Calculated properties

[r2SCAN+U fit to orders] Ba3Fe2O7 in Ccce: magnon bandwidth from energy mapping = 140 meV, Weiss constant from a fit to ordered spin states = 518 K, magnon stiffness by total-energy mapping analysis = 60 meV Å²